Calculated properties

DFT-r2SCAN run on cubic MgScZn₂ (space group Fm3̄m) finished: bulk modulus = 73 GPa
DFT-r2SCAN run on La4Pb3 (space group R-3) (remark: doubtful) finished: density of states within about 0.4 eV of the Fermi level = 0.420 states/eV per atom
r²SCAN+U+rVV10 run on tetragonal Br₅CoCs₃ (space group I4/mcm) finished: rms displacement at 298 K (Cs, c) = 0.178 Å, rms displacement at 298 K (Cs, perpendicular to c) = 0.169 Å, rms displacement at 298 K (Co, c) = 0.136 Å, rms displacement at 298 K (Co, perpendicular to c) = 0.159 Å, rms displacement at 298 K (Br, c) = 0.179 Å, rms displacement at 298 K (Br, perpendicular to c) = 0.184 Å
DFT-r2SCAN run on AgGaO(SeO4) (space group C2/c) finished: shear modulus = 31.5 GPa, Young's modulus = 84.7 GPa, Poisson ratio = 0.34, density = 5.66 g/cm³, hydrostatic bulk modulus = 86.0 GPa, universal anisotropy index = 1.9
r²SCAN+rVV10 with HSE06 band edges run on tetragonal As₄BeCdSn₂ (space group I4̄), Hᵢ center, in the growth that favours it most finished: formation energy with Fermi level at valence band top (charge +1) = 1.19 eV, formation energy with Fermi level at valence band top (charge -1) = 2.44 eV
DFT-r2SCAN run on tetragonal Al₄Au₃La₂Mg (space group P4̄m2) finished: electrons per atom (filled shells, Al 3p) = 2.4, band centre from the Fermi level (filled shells, Al 3p) = -2.57 eV
rVV10 run on GeSb2Te4 (space group R3m), +1% biaxial strain in the (0001) plane finished: volume = 33.6 Å³ per atom
DFT-r2SCAN run on tetragonal Ga₃InSr₂Zn₄ (space group P4̄m2) (remark: metallic, and in good metals electrons carry most of the heat) finished: bulk over shear modulus = 1.57, longitudinal sound speed = 4.19 km/s, transverse sound speed = 2.46 km/s, mean sound speed = 2.73 km/s, Debye temperature = 295 K, minimum lattice thermal conductivity = 0.67 W/(m K)